First-principles data

Calculations on BaAsO3 (R3m, rhombohedral) with r2SCAN+D4 yield a cell volume V (hexagonal axes) of 526.9 Å³ and a number of formula units Z of 6. With r2SCAN, we obtain for Li7B2 (Cmmm, orthorhombic) a conventional cell volume of 292.7 Å³ and a number of atoms in the cell of 18. With PBEsol, we obtain for Li2MnBr4 (Cmmm) a volume of the conventional unit cell (14 atoms) of 318.9 Å³ and a volume per atom of 22.78 Å³. With EAM (force field), we obtain for Au3Ag (Pmm2, orthorhombic) a volume of the conventional unit cell (4 atoms) of 67.57 Å³. With PBEsol, we obtain for Ti2GaSi3 (Amm2, orthorhombic) a volume of the conventional unit cell of 172.8 Å³ and a number of formula units Z of 2. With PBEsol, we obtain for LaScCu2 (Fm-3m) a cell volume of 321.3 Å³, a number of atoms in the cell of 16 and a volume per atom of 20.08 Å³. Calculations on La2MgIn (F-43m, cubic) with r2SCAN yield a unit cell volume (Z = 32) of 3995 Å³. With PBEsol, we obtain for BaPdSe2 (Cmcm) a conventional cell volume (16 atoms) of 439.7 Å³. With HISS, we obtain for MgLaAg2Hg2 (P-3m1) a cell volume (6 atoms) of 141.3 Å³. With MACE-MPA-0 (machine-learned potential), we obtain for TiVRhGa (F-43m, cubic) a unit cell volume (16 atoms) of 227.8 Å³. With r2SCAN, we obtain for BaEr2PtO5 (Pnma, orthorhombic) a conventional cell volume of 511.9 Å³ and a number of formula units Z of 4. Calculations on La5YC3Se3 (Cm) with vdW-DF3-opt1 yield a unit-cell volume (24 atoms) of 561.6 Å³. With r2SCAN, we obtain for Pd2Ga (Pnma, orthorhombic) a volume of the unit cell (12 atoms) of 176.5 Å³ and a volume per atom of 14.71 Å³. Calculations on Mg2InSn3 (P4/mmm) with r2SCAN yield a unit-cell volume of 149.2 Å³, a number of formula units Z of 1 and a volume per atom of 24.87 Å³. With SevenNet-l3i5 (machine-learned potential), we obtain for CsLiGeF6 (P312, trigonal) a unit cell volume of 157.7 Å³ and a number of formula units Z of 1. With r2SCAN, we obtain for Ca2Pt4Zn3 (Cmce, orthorhombic) a unit-cell volume of 633.2 Å³ and a number of atoms in the cell of 36. Calculations on Hf2TiN2 (R-3m, rhombohedral) with PBEsol yield a unit cell volume (hexagonal axes, 15 atoms) of 191.3 Å³. With r2SCAN, we obtain for Li3PS4 (P-43m, cubic) a unit cell volume of 212.4 Å³ and a number of atoms in the cell of 8. Calculations on MoPd4Ag (Pmmm) with r2SCAN yield a conventional cell volume (Z = 1) of 91.75 Å³. With SevenNet-0 (machine-learned potential), we obtain for hexagonal La2O2S (P-3m1) a volume of the unit cell (Z = 1) of 99.59 Å³. With PBE, we obtain for BaZrO2 (R3m) a cell volume V (hexagonal axes) of 250.7 Å³ and a number of atoms in the cell of 12. Calculations on Hf2Te3OCl4 (Cm, monoclinic) with r2SCAN+D3(BJ) yield a unit cell volume of 518.0 Å³ and a number of atoms in the cell of 20. Calculations on InGa2Al3As6 (P3m1, trigonal) with HSE06 yield a unit cell volume (12 atoms) of 285.8 Å³. With r2SCAN+U+rVV10, we obtain for CoThCl6 (Pnna) a volume of the unit cell of 985.3 Å³, a number of atoms in the cell of 32 and a volume per atom of 30.79 Å³. Calculations on BaH2S4 (P2_1, monoclinic) with rev-vdW-DF2 yield a unit cell volume (Z = 4) of 570.4 Å³ and a volume per atom of 20.37 Å³. Calculations on TiFe3 (Pm-3m, cubic) with r2SCAN yield a unit cell volume (Z = 1) of 50.48 Å³. With MS-PBEl, we obtain for HfPdAgAl (F-43m, cubic) a conventional cell volume of 268.8 Å³ and a number of formula units Z of 4. Calculations on KZn2Cl5 (P21/m) with r2SCAN+rVV10 yield a unit-cell volume of 465.0 Å³ and a number of atoms in the cell of 16. With PBE+D3(BJ), we obtain for Ga2TeSe (P-6m2, hexagonal) a volume of the conventional unit cell of 218.3 Å³ and a number of formula units Z of 2. With HSEsol, we obtain for Cd8Al8Sb7PTe8 (P1, triclinic) a volume of the unit cell (Z = 1) of 970.9 Å³. Calculations on Ba10InGa (I4/mmm) with r2SCAN+SOC yield a unit cell volume of 1347 Å³, a number of formula units Z of 2 and a volume per atom of 56.12 Å³. With PBEsol, we obtain for MoFe3 (Cmcm, orthorhombic) a volume of the unit cell of 190.1 Å³ and a number of atoms in the cell of 16.